* Pb2CdSn3S6 (C2/m): MS0 unit cell volume (Z = 2) 604.4 Å³, volume per atom 25.19 Å³
* PtNiGeSi (P4mm, No. 99): GGA-PBE cell volume (4 atoms) 56.81 Å³
* Ba₃HfTi₂O₉ (P4mm, No. 99): MACE-MPA-0 (machine-learned potential) volume of the conventional unit cell (Z = 1) 206.5 Å³, volume per atom 13.77 Å³
* AgCuPdSn (R3m, No. 160): GGA-PBEsol cell volume (hexagonal axes) 382.2 Å³, number of atoms in the cell 24, volume per atom 15.93 Å³
* Ti₄O (P2/c, No. 13): r²SCAN unit cell volume 143.3 Å³, number of atoms in the cell 10
* Y₈RuAg₂ (C2/m, No. 12): r²SCAN unit cell volume 596.2 Å³, number of formula units Z 2
* InSnCl3 (R3c): r2SCAN+rVV10 conventional cell volume (hexagonal axes) 886.2 Å³, number of formula units Z 6
* BaCaSi (Pnma, No. 62): r²SCAN conventional cell volume (12 atoms) 397.0 Å³, volume per atom 33.08 Å³
* SnHf₂S₂Se₄ (C2, No. 5): PET-OMat-S+D3(BJ) (machine-learned potential) cell volume V (18 atoms) 434.7 Å³
* KSnH (P2₁/m, No. 11): PET-MAD-S 1.6 (machine-learned potential) unit cell volume (6 atoms) 165.6 Å³, volume per atom 27.61 Å³
* BaLaGaTiO₆ (P2₁/m, No. 11): r²SCAN cell volume (Z = 2) 245.2 Å³, volume per atom 12.26 Å³
* Li₂TiV₂O₆ (C2/m, No. 12): r2SCANh volume of the unit cell (Z = 2) 215.4 Å³, volume per atom 9.790 Å³